Computed values

compound  space group  system  theory  mean isomer shift δ with respect to NpAl2 [mm/s]
BrCl5Np2  Pm  Np-237 Moessbauer spectrometry  DFT (r2SCAN)  34